First-principles data

VTiCN (R3m, #160) / MACE-MPA-0 (machine-learned potential) / unit cell volume (hexagonal axes, 12 atoms): 111.1 Å³
CdPbAsP (Cc, #9) / DFT-PBEsol / unit cell volume: 446.7 Å³ / number of formula units Z: 4
barite-type SrSO4 / optB86b-vdW / unit cell volume: 307.7 Å³ / number of atoms in the cell: 24 / volume per atom: 12.82 Å³
BeInAlSe4 (I-4) / BEEF-vdW / unit cell volume: 351.4 Å³ / number of atoms in the cell: 14
4H-ZnS (P63mc) / DFT (r2SCAN) / unit cell volume: 156.6 Å³ / number of atoms in the cell: 8
WTiGe2 (P-6m2, #187) / DFT-PBEsol / unit cell volume (4 atoms): 62.15 Å³
CaTiGa (P4/nmm) / WC / unit cell volume (Z = 2): 134.9 Å³
Cs2HfBi2 (Ibam) / r2SCAN+rVV10 / unit cell volume (Z = 4): 954.6 Å³
TiVO3 (R-3) / DFT (r2SCAN) / unit cell volume (hexagonal axes): 308.4 Å³ / number of atoms in the cell: 30
zincblende CdSe (F-43m, #216) / MS2 / unit cell volume: 227.9 Å³ / number of atoms in the cell: 8
V2GaC (R-3m, #166) / DFT (r2SCAN) / unit cell volume (hexagonal axes): 143.0 Å³ / number of atoms in the cell: 12
Ca2PtGeP4 (Cmmm, #65) / DFT (r2SCAN) / unit cell volume (16 atoms): 333.0 Å³
Tl8Al4Si2Te3Se11 (P1) / r2SCAN+rVV10 / unit cell volume: 826.3 Å³ / number of atoms in the cell: 28 / volume per atom: 29.51 Å³
Mg5Pb (R-3m, #166) / DFT (r2SCAN) / unit cell volume (hexagonal axes, Z = 9): 1317 Å³
Pd6PtGa (P4/mmm) / DFT (r2SCAN) / unit cell volume: 118.4 Å³ / number of formula units Z: 1
SnPb3C2Ge2 (P3m1, #156) / DFT (LDA) / unit cell volume (Z = 1): 180.4 Å³ / volume per atom: 22.55 Å³